Calculated properties

Cs3Al2Sb3 (space group P21/m), Sb vacancy, site 2e at 0.68 0.25 0.27 by DD-RSH-CAM (remark: further charges may be stable) => (2+/3+) CTL above the VBM 0.11 eV, (2+/3+) CTL below the CBM 1.35 eV, (+/2+) CTL above the VBM 0.15 eV, (+/2+) CTL below the CBM 1.30 eV
rhombohedral SbI<sub>3</sub> (space group R-3, rhombohedral), I<sub>i</sub> by HSE06 hybrid DFT => (-/+) CTL above the VBM 1.10 eV, (-/+) CTL below the CBM 1.51 eV
CdGa<sub>4</sub>Sb<sub>4</sub>Se (space group R3m, rhombohedral), Si<sub>Ga</sub>, Wyckoff position 3a (0, 0, 0.6) by HSE06 hybrid DFT => (0/+) CTL above the VBM 0.80 eV, (0/+) CTL below the CBM 0.00 eV
a-HfSiO<sub>4</sub>, Sb<sub>Hf</sub>, average over sites by HSE06 hybrid DFT (remark: this method failed its lab check; a learned potential made the glass) => (0/+) CTL above the VBM 2.85 eV, (0/+) CTL below the CBM 3.09 eV, (-/0) CTL above the VBM 2.13 eV, (-/0) CTL below the CBM 3.81 eV, (-/+) CTL above the VBM 2.49 eV, (-/+) CTL below the CBM 3.45 eV
AgCuCdSiS<sub>4</sub> (space group I-4, tetragonal), F<sub>S</sub> by r²SCAN with HSE06 band edges => (0/+) CTL above the VBM 1.79 eV, (0/+) CTL below the CBM 0.33 eV, (-/0) CTL above the VBM 1.94 eV, (-/0) CTL below the CBM 0.18 eV
InGaZnO<sub>4</sub> (space group P2/m, monoclinic), Zn<sub>Ga</sub>, compositionally ordered alloy by r2SCAN meta-GGA => (0/+) CTL above the VBM -0.11 eV, (-/0) CTL above the VBM 0.21 eV
BaY<sub>2</sub>O<sub>4</sub> (space group Pnma, orthorhombic), Mg<sub>Y</sub>, Wyck. 4c, x/a = 0.07, y/b = 0.25, z/c = 0.39 by r²SCAN with HSE06 band edges (remark: further charges may be stable) => (-/+) CTL above the VBM 0.96 eV, (-/+) CTL below the CBM 3.87 eV
zincite (ZnO), Va<sub>O</sub>–Cu<sub>Zn</sub> pair by r2SCAN meta-GGA => (+/2+) CTL above the VBM 0.61 eV, (-/+) CTL above the VBM 0.91 eV
BaGa(BO<sub>3</sub>)F<sub>2</sub> (space group P6<sub>3</sub>/m, hexagonal), H<sub>i</sub> by HSE06 hybrid DFT => (-/+) CTL above the VBM 4.83 eV, (-/+) CTL below the CBM 2.38 eV
2H-MoS<sub>2</sub>, Cu<sub>i</sub> by HSE06 hybrid DFT => (0/+) CTL above the VBM 1.29 eV, (0/+) CTL below the CBM 0.16 eV
rutile SnO<sub>2</sub> (space group P4<sub>2</sub>/mnm, tetragonal), Mg<sub>Sn</sub> by HSE06 hybrid DFT (remark: the host may rearrange around Mg_Sn(+1)) => (0/+) CTL above the VBM 0.41 eV, (0/+) CTL below the CBM 2.43 eV
PbSb2O6-type CaSb<sub>2</sub>O<sub>6</sub> (space group P-31m, trigonal), W<sub>Sb</sub> by HSE06 hybrid DFT => (0/+) CTL above the VBM 3.53 eV, (0/+) CTL below the CBM 1.25 eV
SrLaGa<sub>3</sub>O<sub>7</sub> (space group Cmm2, orthorhombic), Va<sub>Ga</sub>, reduced coordinates (0, 0.36, 0.54), position 4e by HSE06 hybrid DFT => (-/0) CTL above the VBM 2.26 eV, (-/0) CTL below the CBM 2.78 eV, (2-/-) CTL above the VBM 2.51 eV, (2-/-) CTL below the CBM 2.53 eV, (3-/2-) CTL above the VBM 2.62 eV, (3-/2-) CTL below the CBM 2.42 eV
alpha-quartz SiO<sub>2</sub> (space group P3<sub>2</sub>21, trigonal), Mg<sub>Si</sub>–Al<sub>Si</sub> pair by HSE06 hybrid DFT (remark: the host may rearrange around Al_Si–Mg_Si(+2); the host may rearrange around Al_Si–Mg_Si(+1)) => (+/2+) CTL above the VBM 0.21 eV, (+/2+) CTL below the CBM 7.57 eV
Ga<sub>2</sub>SbSe<sub>4</sub> (space group P4/nnc, tetragonal), F<sub>Se</sub> by HSE06 hybrid DFT => (-/+) CTL above the VBM 1.66 eV, (-/+) CTL below the CBM 0.82 eV
Cu<sub>2</sub>ZnSiTeS<sub>3</sub> (space group Cm, monoclinic), N<sub>Te</sub> by DD-RSH-CAM => (-/0) CTL above the VBM 0.11 eV, (-/0) CTL below the CBM 2.05 eV
Ag<sub>2</sub>CdSnSe<sub>3</sub>S (space group Cm, monoclinic), Va<sub>Ag</sub> by r²SCAN+rVV10 with HSE06 band edges => (-/0) CTL above the VBM 0.05 eV, (-/0) CTL below the CBM 0.77 eV
δ-SrSiO<sub>3</sub>, H<sub>i</sub> by HSE06 hybrid DFT => (-/+) CTL above the VBM 4.26 eV, (-/+) CTL below the CBM 1.93 eV
α-Al<sub>2</sub>O<sub>3</sub>, N<sub>O</sub>–Ca<sub>Al</sub> pair by PBE0 (remark: Ca_Al–N_O(+4) can rearrange into a lower defect; Ca_Al–N_O(+4) may not be converged; the host may rearrange around Ca_Al–N_O(+2); the host may rearrange around Ca_Al–N_O(+4)) => (2+/4+) CTL above the VBM 0.81 eV
a-ZrO<sub>2</sub>, Se<sub>O</sub>, average over sites by r2SCAN meta-GGA (remark: the same calculation in HSE06 failed its lab check; a learned potential made the glass) => (+/2+) CTL above the VBM 1.89 eV, (0/+) CTL above the VBM 1.23 eV, (-/0) CTL above the VBM 3.71 eV, (0/2+) CTL above the VBM 1.56 eV
Mg3BN3 (space group P63/mmc), interstitial H by r²SCAN with HSE06 band edges => (-/+) CTL above the VBM 2.15 eV, (-/+) CTL below the CBM 0.38 eV
KBOF<sub>2</sub> (space group P2<sub>1</sub>/c, monoclinic), Va<sub>F</sub>, reduced coordinates (0.49, 0.65, 0.07), position 4e by r²SCAN with HSE06 band edges (remark: further charges may be stable) => (0/+) CTL above the VBM 5.88 eV, (0/+) CTL below the CBM 2.23 eV, (-/0) CTL above the VBM 7.07 eV, (-/0) CTL below the CBM 1.04 eV
NaY(PO<sub>4</sub>)F (space group C2/m, monoclinic), Cl<sub>O</sub>, on the 4i (0.24, 0, 0.99) site by HSE06 hybrid DFT => (-/+) CTL above the VBM 4.89 eV, (-/+) CTL below the CBM 2.63 eV
ordered InAs<sub>0.875</sub>P<sub>0.125</sub> (space group F-43m, cubic), Va<sub>P</sub> by DD-RSH-CAM (remark: further charges may be stable) => (0/+) CTL above the VBM 0.58 eV, (0/+) CTL below the CBM 0.00 eV